First-principles data

When face-centered cubic iridium is calculated with MEAM (force field), the unit cell volume is 56.62 Å³ and the number of atoms in the cell is 4.
When Sr2NbO4 (I4/mmm) is calculated with SCAN+rVV10, the cell volume is 202.7 Å³ and the number of atoms in the cell is 14.
When Tl2TeO3 (P21/c) is calculated with r2SCAN+rVV10, the cell volume is 468.7 Å³ and the number of formula units Z is 4.
When KAu3S2 (No. 164) is calculated with HSEsol, the volume of the conventional unit cell is 159.9 Å³ and the number of formula units Z is 1.
When Co2VSi3 (P-4m2) is calculated with r2SCAN meta-GGA, the cell volume is 77.24 Å³ and the number of formula units Z is 1.
We ran r2SCAN meta-GGA on Ga2AsBi (No. 122) and found that its volume of the unit cell is 431.6 Å³, its number of atoms in the cell is 16 and its volume per atom is 26.98 Å³.
We ran r2SCAN meta-GGA on manganese mononitride (MnN) (No. 75) and found that its conventional cell volume is 728.5 Å³ and its number of atoms in the cell is 78.
We ran DFT (PBEsol) on Pt2Ni2AgRu3 (No. 25) (remark: doubtful: it relaxed to a cell whose proportions differ from the given one's by over 8%) and found that its unit cell volume (8 atoms) is 107.5 Å³.